Computed values

formula & symmetry & case & method & remark & result \\
\hline
ZrPt$_{6}$Ag & P4/mmm, no. 123 & - & EAM (force field) & - & volume 16.1 Å³/atom \\
hexagonal Mo$_{5}$Si$_{3}$ & - & - & DFT (r2SCAN) & - & imaginary dielectric function ε$_{2}$ (interband only) at 0.5 eV 119; imaginary dielectric function ε$_{2}$ (interband only) at 0.75 eV 68; imaginary dielectric function ε$_{2}$ (interband only) at 1 eV 42; imaginary dielectric function ε$_{2}$ (interband only) at 1.25 eV 30; imaginary dielectric function ε$_{2}$ (interband only) at 1.5 eV 21; imaginary dielectric function ε$_{2}$ (interband only) at 2 eV 21 \\
Sc3GeN2 & P63/mmc & (10-11) surface & DFT (r2SCAN) & - & specific surface energy 1.62 J/m2 \\
amorphous SiAsTeSe (atomic ratio Si:As:Te:Se = 11:34:19.8:35.2) & - & - & r2SCAN+D3 & a learned potential made the glass & formation energy -0.073 eV atom⁻¹ \\
Er$_{5}$(BO$_{3}$)$_{2}$F$_{9}$ & C2/c, no. 15 & - & r2SCAN shifted to the HSE06 gap & - & long-wavelength refractive index 1.67; electronic dielectric constant 2.79; index of refraction at 589 nm 1.68; long-wavelength refractive-index anisotropy 0.028; birefringence Δn at 589 nm 0.029; V-number 84 \\
MgZrF$_{6}$ & C2/m, no. 12 & - & DFT (r2SCAN) & without LO-TO splitting & ω$_{max}$(Γ) 656 cm⁻¹ \\
Cs2Li14Pb3O14 & Immm & - & DFT (r2SCAN) & - & root-mean-square displacement of Cs along one axis at 0 K 0.043 Å; root-mean-square displacement of Li along one axis at 0 K 0.081 Å; root-mean-square displacement of Pb along one axis at 0 K 0.028 Å; root-mean-square displacement of O along one axis at 0 K 0.058 Å \\
CoRuZnGe & F-43m & - & DFT (r2SCAN) & - & imaginary dielectric function ε$_{2}$ (interband only) at 3 eV 10; imaginary dielectric function ε$_{2}$ (interband only) at 5 eV 6.2 \\
Ba$_{2}$RhO$_{4}$ & I4/mmm, no. 139 & - & DFT (r2SCAN) & - & plasma energy ħω_p 2.60 eV; r.m.s. Fermi speed 3.14 ×10⁵ m/s; product of resistivity and mean free path 25.6 ×10⁻¹⁶ Ω m²; minimum unscreened plasma frequency 0.27 eV; largest principal value of ω$_{p}$ 3.18 eV; ρλ product along the best axis 17.2 ×10⁻¹⁶ Ω m² \\
Co₂PrB₂ & I4/mmm, No. 139 & - & DFT (r2SCAN) & - & bare conduction-electron plasma energy E$_{p}$ 4.08 eV; lowest of the three principal unscreened plasma energies 3.82 eV; lowest-energy plasmon 14.11 eV; percentage of solar radiation absorbed by an opaque slab 47 %; T$_{vis}$ of a 10 nm film 29 %; width of the hyperbolic frequency range 0.00 eV \\
Hg$_{2}$TeO$_{3}$ & Pma2, no. 28 & n-type carriers & HSE06 + spin-orbit coupling & - & Seebeck coefficient (1e+18 cm⁻³ doping, 600 K) -595 μV K⁻¹; Seebeck coefficient (1e+19 cm⁻³ doping, 600 K) -397 μV K⁻¹; Seebeck coefficient (1e+20 cm⁻³ doping, 600 K) -208 μV K⁻¹; Seebeck coefficient (1e+21 cm⁻³ doping, 600 K) -76 μV K⁻¹ \\
TiNbCrMnNi & Pm, no. 6 & - & DFT (r2SCAN) & - & density 7.36 g/cm^3; formation energy ΔE$_{cp}$ relative to the most competing phases 74 meV atom⁻¹; cohesive energy 4.60 eV atom⁻¹; total density of states (TDOS) at E$_{F}$ 0.52 per eV per atom \\